DFT results

Formula	Method	Enthalpy of fusion from ab initio molecular dynamics [kJ/mol]	ΔV<sub>fus</sub>/V<sub>solid</sub> [%]	Mean atomic volume of the crystal at the computed melting point from first-principles molecular dynamics [Å3/atom]	Mass density of the liquid phase from first-principles molecular dynamics at the computed melting point [g/cm³]	N(E<sub>F</sub>) of the liquid at the calculated T<sub>m</sub> (AIMD) [per eV and atom]
cubic CaAuBi	ab initio molecular dynamics (r2SCAN, at a learned potential's melting point)	71.7	4.6	29.15	8.10	0.38